{"compound": "YGaN₂", "space_group": "P3₁21, no. 152", "method": "SOGGA", "calculated bandgap energy [eV]": 2.84}
{"compound": "Ag₂ZnBr₂Cl₂", "space_group": "Pmn2₁, no. 31", "method": "HSE", "calculated bandgap energy [eV]": 3.57}
{"compound": "TaMoCN", "space_group": "P3m1, no. 156", "system": "+0.5% biaxial strain in the (0001) plane", "method": "r²SCAN", "calculated bandgap energy [eV]": 0.00}
{"compound": "YRuRh", "space_group": "Imma, no. 74", "method": "HSE", "calculated bandgap energy [eV]": 0.00}
{"compound": "D019 WIr3", "space_group": "P63/mmc", "system": "+1.6% biaxial strain in the (11-20) plane", "method": "mBEEF", "calculated bandgap energy [eV]": 0.00}
{"compound": "K₂MgNp₃O₁₂", "space_group": "C2/m, no. 12", "method": "HSE", "calculated bandgap energy [eV]": 2.84}
{"compound": "Tl₂ZrBr₆", "space_group": "R-3, no. 148", "method": "HSE", "calculated bandgap energy [eV]": 3.56}
{"compound": "FeN", "space_group": "I4/mmm, no. 139", "method": "PBEsol+DMFT", "calculated bandgap energy [eV]": 0.00}